DFT results

According to r2SCAN, Ca6Ge2O in Fm-3m has a unit cell volume of 879.4 Å³, a number of atoms in the cell of 36 and a volume per atom of 24.43 Å³.
According to PBEsol, Cu has a unit cell volume (4 atoms) of 45.35 Å³.
According to PBEsol, WC-type MoC has a unit cell volume (Z = 1) of 20.27 Å³.
At the LDA level, Ba3Ta2Se9 in P21/c shows a unit cell volume (56 atoms) of 1484 Å³.
At the rVV10 level, C12H16Cl2AgN4O8 in #2 shows a unit cell volume of 424.0 Å³ and a number of atoms in the cell of 43.
According to TM, BaCaHgF6 in #44 has a unit cell volume (18 atoms) of 281.9 Å³ and a volume per atom of 15.66 Å³.
According to MACE-MPA-0 (machine-learned potential), GeSi3 in C2/m has a unit cell volume (16 atoms) of 337.2 Å³.
At the AM05 level, Zr2AgGa in #123 shows a unit cell volume (Z = 1) of 74.03 Å³.
At the LDA level, ZnGeN2 in #156 shows a unit cell volume of 44.67 Å³ and a number of atoms in the cell of 4.
According to r2SCAN+rVV10, GaSi2As in #122 has a unit cell volume (Z = 4) of 341.1 Å³.
According to r2SCAN, CuZr2N3 in #187 has a unit cell volume (6 atoms) of 80.22 Å³.
At the LDA level, BaSrTaNbO6 in F-43m shows a unit cell volume of 525.6 Å³, a number of formula units Z of 4 and a volume per atom of 13.14 Å³.